Positive charge carriers (holes) in GaSb was studied in r²SCAN + spin-orbit coupling (remark: The undoped crystal's own electrons and holes change the coefficient by 10 μV/K or more up to 10¹⁸ per cm³ at 600 K and up to 10¹⁹ at 900 K, and the second set's often at heavier doping and lower temperature too. Those values, of which some even have their sign reversed, hang on the gap, and on giving electrons and holes the same relaxation time. r2SCAN usually makes a gap too narrow. HSE06 gives these bands a gap of 0.66 eV), where its (PF/τ)_max (300 K, abs(S) ≥ 100 μV/K) equals 4.0 ×10¹⁰ W/(m K² s), its (PF/τ)_max (600 K, abs(S) ≥ 100 μV/K) equals 13 ×10¹⁰ W/(m K² s) and its (PF/τ)_max (900 K, abs(S) ≥ 100 μV/K) equals 31 ×10¹⁰ W/(m K² s).
Positive charge carriers (holes) in alpha-BeH2 was studied in HSE06 + spin-orbit coupling, where its maximum S²σ/τ at 300 K equals 24 ×10¹⁰ W/(m K² s), its maximum S²σ/τ at 600 K equals 52 ×10¹⁰ W/(m K² s) and its maximum S²σ/τ at 900 K equals 72 ×10¹⁰ W/(m K² s).
Within HSE06 + spin-orbit coupling, positive charge carriers (holes) in MgCd2O3 (Cc, monoclinic) is found to have a maximum S²σ/τ at 300 K of 17 ×10¹⁰ W/(m K² s), a maximum S²σ/τ at 600 K of 35 ×10¹⁰ W/(m K² s) and a maximum S²σ/τ at 900 K of 43 ×10¹⁰ W/(m K² s).
Within r²SCAN + spin-orbit coupling, conduction-band electrons in TlPrTe2 (R-3m, rhombohedral) (remark: The undoped crystal's own electrons and holes change the coefficient by 10 μV/K or more up to 10¹⁸ per cm³ at 600 K and up to 10¹⁹ at 900 K, and the second set's often at heavier doping and lower temperature too. Those values hang on the gap, and on giving electrons and holes the same relaxation time. r2SCAN usually makes a gap too narrow. In the DFT code and without spin-orbit coupling, HSE06 gives these bands a gap of 0.95 eV) is found to have a maximum S²σ/τ at 300 K of 21 ×10¹⁰ W/(m K² s), a maximum S²σ/τ at 600 K of 49 ×10¹⁰ W/(m K² s) and a maximum S²σ/τ at 900 K of 72 ×10¹⁰ W/(m K² s).
Electrons in BaAu2S2 (I41/amd) was studied in r²SCAN + spin-orbit coupling, where its maximum S²σ/τ at 300 K equals 6.8 ×10¹⁰ W/(m K² s), its maximum S²σ/τ at 600 K equals 20 ×10¹⁰ W/(m K² s) and its maximum S²σ/τ at 900 K equals 39 ×10¹⁰ W/(m K² s).
Conduction-band electrons in Ca2Si5N8 (Cc, monoclinic) was studied in HSE06 + spin-orbit coupling, where its maximum S²σ/τ at 300 K equals 3.0 ×10¹⁰ W/(m K² s), its maximum S²σ/τ at 600 K equals 7.9 ×10¹⁰ W/(m K² s) and its maximum S²σ/τ at 900 K equals 13 ×10¹⁰ W/(m K² s).
Within r²SCAN + spin-orbit coupling, conduction-band electrons in BaSr3Ca2Mo2O12 (R3m, rhombohedral) is found to have a maximum S²σ/τ at 300 K of 19 ×10¹⁰ W/(m K² s), a maximum S²σ/τ at 600 K of 42 ×10¹⁰ W/(m K² s) and a maximum S²σ/τ at 900 K of 53 ×10¹⁰ W/(m K² s).
Within r²SCAN + spin-orbit coupling, conduction-band electrons in β-Rb2C2O4 is found to have a maximum S²σ/τ at 300 K of 5.0 ×10¹⁰ W/(m K² s), a maximum S²σ/τ at 600 K of 12 ×10¹⁰ W/(m K² s) and a maximum S²σ/τ at 900 K of 18 ×10¹⁰ W/(m K² s).
Within r²SCAN + spin-orbit coupling, positive charge carriers (holes) in AgCu2TaSe4 (P-42m, tetragonal) is found to have a maximum S²σ/τ at 300 K of 8.9 ×10¹⁰ W/(m K² s), a maximum S²σ/τ at 600 K of 27 ×10¹⁰ W/(m K² s) and a maximum S²σ/τ at 900 K of 44 ×10¹⁰ W/(m K² s).
Conduction-band electrons in langasite-type La3Zn3Ge2SbO14 was studied in r²SCAN + spin-orbit coupling, where its maximum S²σ/τ at 300 K equals 2.8 ×10¹⁰ W/(m K² s), its maximum S²σ/τ at 600 K equals 7.4 ×10¹⁰ W/(m K² s) and its maximum S²σ/τ at 900 K equals 13 ×10¹⁰ W/(m K² s).
Within HSE06 + spin-orbit coupling, holes in Ag2MgInF7 (Imma) (remark: The holes are so heavy that they may hop rather than move in bands, which the calculation assumes) is found to have a maximum S²σ/τ at 300 K of 3.6 ×10¹⁰ W/(m K² s), a maximum S²σ/τ at 600 K of 3.5 ×10¹⁰ W/(m K² s) and a maximum S²σ/τ at 900 K of 3.7 ×10¹⁰ W/(m K² s).
Within HSE06 + spin-orbit coupling, electrons in Ag2MgSiS4 (I-4) is found to have a maximum S²σ/τ at 300 K of 2.0 ×10¹⁰ W/(m K² s), a maximum S²σ/τ at 600 K of 5.6 ×10¹⁰ W/(m K² s) and a maximum S²σ/τ at 900 K of 9.9 ×10¹⁰ W/(m K² s).
Within r²SCAN + spin-orbit coupling, conduction-band electrons in CaSn5Te6 (C2/m, monoclinic) (remark: The undoped crystal's own electrons and holes change the coefficient by 10 μV/K or more up to 10¹⁸ per cm³ at 600 K and up to 10¹⁹ at 900 K, and the second set's often at heavier doping and lower temperature too. Those values hang on the gap, and on giving electrons and holes the same relaxation time. r2SCAN usually makes a gap too narrow. HSE06 gives these bands a gap of 0.51 eV) is found to have a maximum S²σ/τ at 300 K of 21 ×10¹⁰ W/(m K² s), a maximum S²σ/τ at 600 K of 53 ×10¹⁰ W/(m K² s) and a maximum S²σ/τ at 900 K of 88 ×10¹⁰ W/(m K² s).
Electrons in Zn2SnTe4 (P-42m) was studied in r²SCAN + spin-orbit coupling (remark: The undoped crystal's own electrons and holes change the coefficient by 10 μV/K or more up to 10¹⁹ per cm³ at 300 K, up to 10¹⁹ at 600 K and up to 10²⁰ at 900 K, and the second set's often at heavier doping and lower temperature too. Those values hang on the gap, and on giving electrons and holes the same relaxation time. r2SCAN usually makes a gap too narrow. HSE06 gives these bands a gap of 0.19 eV), where its maximum S²σ/τ at 300 K equals 3.4 ×10¹⁰ W/(m K² s), its maximum S²σ/τ at 600 K equals 9.4 ×10¹⁰ W/(m K² s) and its maximum S²σ/τ at 900 K equals 17 ×10¹⁰ W/(m K² s).
Within HSE06 + spin-orbit coupling, positive charge carriers (holes) in Sr3CaTi4O12 (C2, monoclinic) is found to have a maximum S²σ/τ at 300 K of 31 ×10¹⁰ W/(m K² s), a maximum S²σ/τ at 600 K of 54 ×10¹⁰ W/(m K² s) and a maximum S²σ/τ at 900 K of 66 ×10¹⁰ W/(m K² s).
Within HSE06 + spin-orbit coupling, positive charge carriers (holes) in SrInAlTe4 (P4/nbm, tetragonal) is found to have a maximum S²σ/τ at 300 K of 8.9 ×10¹⁰ W/(m K² s), a maximum S²σ/τ at 600 K of 20 ×10¹⁰ W/(m K² s) and a maximum S²σ/τ at 900 K of 29 ×10¹⁰ W/(m K² s).
Within HSE06 + spin-orbit coupling, holes in CdBeSe2 (Pna21) is found to have a maximum S²σ/τ at 300 K of 5.5 ×10¹⁰ W/(m K² s), a maximum S²σ/τ at 600 K of 16 ×10¹⁰ W/(m K² s) and a maximum S²σ/τ at 900 K of 26 ×10¹⁰ W/(m K² s).
Within r²SCAN + spin-orbit coupling, positive charge carriers (holes) in NaSmS2 (R-3m, rhombohedral) is found to have a maximum S²σ/τ at 300 K of 14 ×10¹⁰ W/(m K² s), a maximum S²σ/τ at 600 K of 40 ×10¹⁰ W/(m K² s) and a maximum S²σ/τ at 900 K of 63 ×10¹⁰ W/(m K² s).
Within r²SCAN + spin-orbit coupling, conduction-band electrons in BaSr3Ti4O12 (I4mm, tetragonal) is found to have a maximum S²σ/τ at 300 K of 10 ×10¹⁰ W/(m K² s), a maximum S²σ/τ at 600 K of 38 ×10¹⁰ W/(m K² s) and a maximum S²σ/τ at 900 K of 71 ×10¹⁰ W/(m K² s).
Positive charge carriers (holes) in Hg3BeS4 (I-42m, tetragonal) was studied in HSE06 + spin-orbit coupling, where its maximum S²σ/τ at 300 K equals 17 ×10¹⁰ W/(m K² s), its maximum S²σ/τ at 600 K equals 50 ×10¹⁰ W/(m K² s) and its maximum S²σ/τ at 900 K equals 76 ×10¹⁰ W/(m K² s).
Within HSE06 + spin-orbit coupling, conduction-band electrons in Sn4SeS3 (Pm, monoclinic) is found to have a (PF/τ)_max (300 K, abs(S) ≥ 100 μV/K) of 4.4 ×10¹⁰ W/(m K² s) and a (PF/τ)_max (600 K, abs(S) ≥ 100 μV/K) of 36 ×10¹⁰ W/(m K² s).
Conduction-band electrons in GeS (P21/m, monoclinic) was studied in HSE06 + spin-orbit coupling, where its (PF/τ)_max (900 K, abs(S) ≥ 100 μV/K) equals 15 ×10¹⁰ W/(m K² s).
Positive charge carriers (holes) in GeB4O7 (Pmn21, orthorhombic) was studied in r²SCAN + spin-orbit coupling, where its (PF/τ)_max (300 K, abs(S) ≥ 100 μV/K) equals 7.0 ×10¹⁰ W/(m K² s).
Within r²SCAN + spin-orbit coupling, positive charge carriers (holes) in Ba3In(BO3)3 (R-3, rhombohedral) (remark: The holes are so heavy that they may hop rather than move in bands, which the calculation assumes) is found to have a maximum S²σ/τ at 300 K of 7.8 ×10¹⁰ W/(m K² s), a maximum S²σ/τ at 600 K of 7.9 ×10¹⁰ W/(m K² s) and a maximum S²σ/τ at 900 K of 7.4 ×10¹⁰ W/(m K² s).
Positive charge carriers (holes) in Na2UF8 (I4/mmm, tetragonal) was studied in HSE06 + spin-orbit coupling (remark: The holes are so heavy that they may hop rather than move in bands, which the calculation assumes), where its maximum S²σ/τ at 300 K equals 7.4 ×10¹⁰ W/(m K² s), its maximum S²σ/τ at 600 K equals 11 ×10¹⁰ W/(m K² s) and its maximum S²σ/τ at 900 K equals 12 ×10¹⁰ W/(m K² s).
Conduction-band electrons in BaLaAuSeS2 (Cmcm, orthorhombic) was studied in r²SCAN + spin-orbit coupling, where its maximum S²σ/τ at 300 K equals 7.9 ×10¹⁰ W/(m K² s), its maximum S²σ/τ at 600 K equals 21 ×10¹⁰ W/(m K² s) and its maximum S²σ/τ at 900 K equals 32 ×10¹⁰ W/(m K² s).
Within r²SCAN + spin-orbit coupling, holes in Li2BeH4 (P21/c) is found to have a maximum S²σ/τ at 300 K of 17 ×10¹⁰ W/(m K² s), a maximum S²σ/τ at 600 K of 29 ×10¹⁰ W/(m K² s) and a maximum S²σ/τ at 900 K of 33 ×10¹⁰ W/(m K² s).
Conduction-band electrons in calcium-ferrite-type CaGa2O4 was studied in HSE06 + spin-orbit coupling, where its maximum S²σ/τ at 300 K equals 2.4 ×10¹⁰ W/(m K² s), its maximum S²σ/τ at 600 K equals 6.5 ×10¹⁰ W/(m K² s) and its maximum S²σ/τ at 900 K equals 12 ×10¹⁰ W/(m K² s).
Within r²SCAN + spin-orbit coupling, holes in K2ZrGe2O7 (C2/c) is found to have a maximum S²σ/τ at 300 K of 9.4 ×10¹⁰ W/(m K² s), a maximum S²σ/τ at 600 K of 15 ×10¹⁰ W/(m K² s) and a maximum S²σ/τ at 900 K of 16 ×10¹⁰ W/(m K² s).
Within r²SCAN + spin-orbit coupling, positive charge carriers (holes) in TiSiO4 (F-43m, cubic) is found to have a maximum S²σ/τ at 300 K of 40 ×10¹⁰ W/(m K² s), a maximum S²σ/τ at 600 K of 64 ×10¹⁰ W/(m K² s) and a maximum S²σ/τ at 900 K of 77 ×10¹⁰ W/(m K² s).
Within r²SCAN + spin-orbit coupling, electrons in BaNb2O3(PO4)2 (R-3m) is found to have a maximum S²σ/τ at 300 K of 32 ×10¹⁰ W/(m K² s), a maximum S²σ/τ at 600 K of 63 ×10¹⁰ W/(m K² s) and a maximum S²σ/τ at 900 K of 83 ×10¹⁰ W/(m K² s).
Positive charge carriers (holes) in SrNb2O6 (P21/c, monoclinic) was studied in r²SCAN + spin-orbit coupling (remark: The holes are so heavy that they may hop rather than move in bands, which the calculation assumes), where its maximum S²σ/τ at 300 K equals 12 ×10¹⁰ W/(m K² s), its maximum S²σ/τ at 600 K equals 14 ×10¹⁰ W/(m K² s) and its maximum S²σ/τ at 900 K equals 14 ×10¹⁰ W/(m K² s).